{"formula": "PdS2", "sg": "Pbca", "case": "(100) surface, 8.3 Å film", "xc": "DFT-LDA", "⟨d_NN⟩ [angstrom]": 2.134, "slab thickness d between the centres of the outermost atoms [angstrom]": 6.401, "min. internuclear distance [angstrom]": 2.032}
{"formula": "CaZn2Sb2", "sg": "P-3m1, no. 164", "case": "-1.5% biaxial strain in the (0001) plane, other dimensions held", "xc": "r2SCAN meta-GGA", "⟨d_NN⟩ [angstrom]": 2.764, "shortest Zn–X distance (X in the first shell) [angstrom]": 2.662, "distance from zinc to the furthest atom in its first coordination sphere [angstrom]": 2.773}
{"formula": "K3Au3Sb2", "sg": "R-3m, no. 166", "case": "+1.5% uniaxial strain along [0001], other dimensions held", "xc": "GGA-PBE", "⟨d_NN⟩ [angstrom]": 3.090, "shortest Au–X distance (X in the first shell) [angstrom]": 2.701, "distance from gold to the furthest atom in its first coordination sphere [angstrom]": 2.701}
{"formula": "In3GaAs4", "sg": "R3m, no. 160", "case": "+1.6% biaxial strain in the (0001) plane, other dimensions held", "xc": "r2SCAN meta-GGA", "⟨d_NN⟩ [angstrom]": 2.597, "shortest Ga–X distance (X in the first shell) [angstrom]": 2.468, "distance from gallium to the furthest atom in its first coordination sphere [angstrom]": 2.595}
{"formula": "Au", "case": "+3% biaxial strain in the (110) plane, other dimensions held", "xc": "GGA-PBEsol", "⟨d_NN⟩ [angstrom]": 2.886, "shortest Au–X distance (X in the first shell) [angstrom]": 2.886, "distance from gold to the furthest atom in its first coordination sphere [angstrom]": 2.973}
{"formula": "B2 RuAl", "case": "-3% biaxial strain in the (001) plane, other dimensions held", "xc": "GGA-PBEsol", "⟨d_NN⟩ [angstrom]": 2.526, "shortest Al–X distance (X in the first shell) [angstrom]": 2.526, "distance from aluminum to the furthest atom in its first coordination sphere [angstrom]": 2.526}
{"formula": "NaNCO", "sg": "R3m, no. 160", "case": "+2% biaxial strain in the (11-20) plane, other dimensions held", "xc": "r2SCAN meta-GGA", "⟨d_NN⟩ [angstrom]": 1.513, "shortest Na–X distance (X in the first shell) [angstrom]": 2.452, "distance from sodium to the furthest atom in its first coordination sphere [angstrom]": 2.526}
{"formula": "VMoSi", "sg": "F-43m, no. 216", "case": "on the lattice of VCoSi", "xc": "GGA-PBEsol", "⟨d_NN⟩ [angstrom]": 2.327, "mean distance between the molybdenum site and the 8 closest atoms [angstrom]": 2.327}
{"formula": "NiMo", "sg": "Pm-3m", "case": "on the lattice of WMo", "xc": "GGA-PBEsol", "⟨d_NN⟩ [angstrom]": 2.721, "mean distance between the nickel site and the 8 closest atoms [angstrom]": 2.721}
{"formula": "Pt5AlP", "sg": "P4/mmm, no. 123", "case": "on the lattice of Pt5InP", "xc": "GGA-PBEsol", "⟨d_NN⟩ [angstrom]": 2.561, "mean distance between the aluminum site and the 12 closest atoms [angstrom]": 2.807}
{"formula": "LaMg", "sg": "Pm-3m, no. 221", "case": "on the lattice of LaZn", "xc": "GGA-PBEsol", "⟨d_NN⟩ [angstrom]": 3.192, "mean distance between the magnesium site and the 8 closest atoms [angstrom]": 3.192}
{"formula": "β-NaN3", "case": "+3% uniaxial strain along [0001], other dimensions held", "xc": "r2SCAN meta-GGA", "⟨d_NN⟩ [angstrom]": 1.516, "shortest Na–X distance (X in the first shell) [angstrom]": 2.524, "distance from sodium to the furthest atom in its first coordination sphere [angstrom]": 2.524}
{"formula": "NbC", "sg": "Fm-3m, no. 225", "case": "on the lattice of VC", "xc": "GGA-PBEsol", "⟨d_NN⟩ [angstrom]": 2.060, "mean distance between the niobium site and the 6 closest atoms [angstrom]": 2.060}
{"formula": "HfNbCN", "sg": "I4_1md, no. 109", "case": "on the lattice of TiNbCN", "xc": "GGA-PBEsol", "⟨d_NN⟩ [angstrom]": 2.152, "mean distance between the hafnium site and the 6 closest atoms [angstrom]": 2.168}
{"formula": "AlBNP", "sg": "P3m1, no. 156", "case": "+1% uniaxial strain along [11-20], other dimensions held", "xc": "GGA-PBEsol", "⟨d_NN⟩ [angstrom]": 1.769, "shortest B–X distance (X in the first shell) [angstrom]": 1.595, "distance from boron to the furthest atom in its first coordination sphere [angstrom]": 1.595}
{"formula": "AlP", "case": "(110) film, about 12 Å thick, with Sb for the outermost P", "xc": "GGA-PBEsol", "⟨d_NN⟩ [angstrom]": 2.386, "thickness d from the bottommost to the topmost atom [angstrom]": 10.91, "substituent–host nearest-neighbor distance in the film [angstrom]": 2.568}
{"formula": "VCoSi", "sg": "Pnma, no. 62", "case": "(100) surface plane, 6.0 Å film", "xc": "GGA-PBE", "⟨d_NN⟩ [angstrom]": 2.319, "slab thickness d between the centres of the outermost atoms [angstrom]": 5.740, "min. internuclear distance [angstrom]": 2.243}
{"formula": "LuNiC2", "sg": "Amm2", "case": "on the lattice of LaNiC2", "xc": "GGA-PBEsol", "⟨d_NN⟩ [angstrom]": 1.857, "mean distance between the lutetium site and the 14 closest atoms [angstrom]": 2.907}
{"formula": "AlB2-type NbB2", "sg": "P6/mmm", "case": "+1% uniaxial strain along [0001], other dimensions held", "xc": "GGA-PBEsol", "⟨d_NN⟩ [angstrom]": 2.004, "shortest Nb–X distance (X in the first shell) [angstrom]": 2.440, "distance from niobium to the furthest atom in its first coordination sphere [angstrom]": 2.440}
{"formula": "AlAs", "case": "+1% uniaxial strain along [111], other dimensions held", "xc": "GGA-PBEsol", "⟨d_NN⟩ [angstrom]": 2.463, "shortest As–X distance (X in the first shell) [angstrom]": 2.463, "distance from arsenic to the furthest atom in its first coordination sphere [angstrom]": 2.472}
{"formula": "PbHgO2", "sg": "R-3m, no. 166", "case": "on the lattice of BaHgO2", "xc": "GGA-PBEsol", "⟨d_NN⟩ [angstrom]": 2.158, "mean distance between the lead site and the 6 closest atoms [angstrom]": 2.672}
{"formula": "HfSiO4", "sg": "F-43m", "case": "(110) surface, 11.7 Å film", "xc": "GGA-PBEsol", "⟨d_NN⟩ [angstrom]": 1.671, "slab thickness d between the centres of the outermost atoms [angstrom]": 10.99, "min. internuclear distance [angstrom]": 1.545}
{"formula": "cubic Laves phase HfZn2", "case": "+1.6% biaxial strain in the (001) plane, other dimensions held", "xc": "GGA-PBEsol", "⟨d_NN⟩ [angstrom]": 2.721, "shortest Zn–X distance (X in the first shell) [angstrom]": 2.577, "distance from zinc to the furthest atom in its first coordination sphere [angstrom]": 2.598}
{"formula": "wurtzite MgO", "sg": "P6_3mc, no. 186", "case": "on the lattice of ZnO", "xc": "r2SCAN meta-GGA", "⟨d_NN⟩ [angstrom]": 1.971, "mean distance between the magnesium site and the 4 closest atoms [angstrom]": 1.976}
{"formula": "ScAlN2", "sg": "R3m", "case": "+1.6% uniaxial strain along [1-100], other dimensions held", "xc": "GGA-PBEsol", "⟨d_NN⟩ [angstrom]": 1.955, "shortest Al–X distance (X in the first shell) [angstrom]": 1.901, "distance from aluminum to the furthest atom in its first coordination sphere [angstrom]": 1.991}
{"formula": "ReNCl4", "sg": "I4, no. 79", "case": "+2.4% uniaxial strain along [001], other dimensions held", "xc": "r2SCAN+rVV10", "⟨d_NN⟩ [angstrom]": 2.086, "shortest Re–X distance (X in the first shell) [angstrom]": 1.672, "distance from rhenium to the furthest atom in its first coordination sphere [angstrom]": 1.672}
{"formula": "NiZnAs2Te2", "sg": "Pmn21", "case": "(100) surface, 6.5 Å film", "xc": "GGA-PBEsol", "⟨d_NN⟩ [angstrom]": 2.416, "slab thickness d between the centres of the outermost atoms [angstrom]": 4.696, "min. internuclear distance [angstrom]": 2.282}
{"formula": "TiSnS2TeSe", "case": "atomically thin sheet", "xc": "GGA-PBE", "⟨d_NN⟩ [angstrom]": 2.541, "thickness d from the bottommost to the topmost atom [angstrom]": 3.337, "cell length a [angstrom]": 7.347, "b-axis lattice constant [angstrom]": 7.476, "avg. distance from Se to its 3 NNs [angstrom]": 2.694, "avg. distance from Te to its 3 NNs [angstrom]": 2.956}
{"formula": "AgAl3", "sg": "Pm-3m, no. 221", "case": "on the lattice of CuAl3", "xc": "GGA-PBEsol", "⟨d_NN⟩ [angstrom]": 2.754, "mean distance between the silver site and the 12 closest atoms [angstrom]": 2.754}
{"formula": "TiSi2O6", "sg": "C222, no. 21", "case": "+3% biaxial strain in the (001) plane, other dimensions held", "xc": "GGA-PBE", "⟨d_NN⟩ [angstrom]": 1.681, "shortest Si–X distance (X in the first shell) [angstrom]": 1.659, "distance from silicon to the furthest atom in its first coordination sphere [angstrom]": 1.663}
{"formula": "Te", "sg": "P3_121, no. 152", "case": "(0001) surface plane, 10.0 Å film", "xc": "r2SCAN meta-GGA", "⟨d_NN⟩ [angstrom]": 2.761, "slab thickness d between the centres of the outermost atoms [angstrom]": 7.034, "min. internuclear distance [angstrom]": 2.669}
{"formula": "PbGeSeTe", "sg": "R3m", "case": "on the lattice of PbSnSeTe", "xc": "GGA-PBEsol", "⟨d_NN⟩ [angstrom]": 2.942, "mean distance between the germanium site and the 6 closest atoms [angstrom]": 3.005}